When electrons as charge carriers in CaGaLiN2 (P21/c) is calculated with r2SCAN + SOC, the peak relaxation-time-normalized power factor at room temperature with S at least 100 μV K⁻¹ in absolute value is 2.2 ×10¹⁰ W/(m K² s) and the peak relaxation-time-normalized power factor at 600 K with S at least 100 μV K⁻¹ in absolute value is 33 ×10¹⁰ W/(m K² s).
We ran r2SCAN on a pair of Ba_Sr and Sr_Ba antisite defects in BaSiSr (Pnma) (charge: 0) and found that its close anti-site pair energy is 0.20 eV.
We ran r2SCAN on B3CoTa (Cmcm) (remark: metallic, and in good metals electrons carry most of the heat) and found that its K/G is 1.47, its speed of longitudinal sound waves is 7.55 km s⁻¹, its S-wave velocity VS is 4.51 km s⁻¹, its vm is 4.99 km s⁻¹, its Debye temp. is 725 K and its minimum lattice thermal conductivity is 2.2 W/m·K.
We ran a dielectric-dependent hybrid + SOC on PbHfO3/Sr0.5Pb0.5HfO3 on KTa0.75Nb0.25O3(001) and found that its VBO (PbHfO3 relative to Sr0.5Pb0.5HfO3) is 0.0583 eV, its calculated band gap of PbHfO3 is 3.05 eV and its calculated band gap of Sr0.5Pb0.5HfO3 is 3.88 eV.